LaLuP₂ in R3̄m; PBEsol; unit cell volume (hexagonal axes): 280.5 Å³; number of atoms in the cell: 12; volume per atom: 23.38 Å³
LiMnBi in P4/nmm; MACE-MPA-0 (machine-learned potential) (remark: not the ground state); volume of the unit cell (Z = 2): 144.6 Å³
LiNa₂CuS₂ in P6̄m2; AM05; conventional cell volume (6 atoms): 106.8 Å³
ScRuGa in P6̄2m; PET-OMat-S (machine-learned potential); unit cell volume (Z = 3): 149.3 Å³